r2SCAN meta-GGA gives a dilute Bi impurity in FeB-type HfSi in Pnma an enthalpy of solution of Bi of 2.62 eV, a heat of solution of bismuth at its solubility limit of 2.62 eV and a V(cell with one Bi solute) − V(pristine cell) of 14.8 Å³.